formula  symmetry  theory  remark  result
TaAlSr2O6  R-3  SevenNet-l3i5 (machine-learned potential)  -  unit cell volume (hexagonal axes, Z = 3) 364.6 Å³
CdCl2  I-42d  r2SCAN+rVV10  -  unit cell volume 337.7 Å³; number of atoms in the cell 12
Ga4As3Bi  P-43m  r2SCAN  -  unit cell volume 199.2 Å³; number of formula units Z 1
Ni2Dy2Sb  P4/mbm  r2SCAN  -  unit cell volume (Z = 2) 195.1 Å³
Na3BaCa2Sb2Bi  Amm2  PBEsol  -  unit cell volume 550.9 Å³; number of atoms in the cell 18
AlCo2Si2  P-3m1  SevenNet-l3i5 (machine-learned potential)  -  unit cell volume 61.97 Å³; number of formula units Z 1
PbV2O6  C2/m  MACE-MPA-0 (machine-learned potential)  doubtful: it relaxed to a cell whose proportions differ from the given one's by over 8%  unit cell volume (Z = 2) 322.4 Å³
ScLaO3  P3m1  WC  -  unit cell volume (5 atoms) 67.76 Å³
AlPd2Pt  Fmmm  PBEsol  -  unit cell volume (32 atoms) 460.3 Å³
Y2C  R-3m  r2SCAN  -  unit cell volume (hexagonal axes, Z = 3) 208.5 Å³
CaAg2GeS3Se  P21  PBEsol  -  unit cell volume (Z = 2) 367.1 Å³; volume per atom 22.95 Å³
AlLaLi2Te4  I-42m  r2SCAN+rVV10  -  unit cell volume 456.8 Å³; number of atoms in the cell 16
YCaO2Cl  C2/m  r2SCAN+D3(BJ)-ATM  -  unit cell volume 373.8 Å³; number of atoms in the cell 20
NiPtGe  P6_3/mmc  SevenNet-l3i5 (machine-learned potential)  -  unit cell volume 81.68 Å³; number of formula units Z 2
In3N2  R-3m  LDA  -  unit cell volume (hexagonal axes) 221.4 Å³; number of atoms in the cell 15
SnS  Pnma  PBE  -  unit cell volume 208.8 Å³; number of atoms in the cell 8; volume per atom 26.10 Å³
In6P4SbAs  Cm  GFN1-xTB (tight binding)  -  unit cell volume (Z = 2) 667.7 Å³
Sc14MgZr  Amm2  r2SCAN  -  unit cell volume (Z = 2) 787.2 Å³; volume per atom 24.60 Å³
Mn2CuO6  P-31m  r2SCAN+U  -  unit cell volume (9 atoms) 85.05 Å³
MgTe  F-43m  r2SCAN+rVV10  -  unit cell volume (8 atoms) 267.3 Å³
Bi2SnMg  I-42d  r2SCAN+rVV10  -  unit cell volume 593.9 Å³; number of atoms in the cell 16
NbZrGe2Sb2  P4mm  rev-vdW-DF2  -  unit cell volume (6 atoms) 124.5 Å³
Cu(NO3)2  Pbca  r2SCAN+U  -  unit cell volume (Z = 4) 417.6 Å³
SbNi2GaO6  R3  CAM-B3LYP  -  unit cell volume (hexagonal axes, Z = 3) 308.8 Å³; volume per atom 10.29 Å³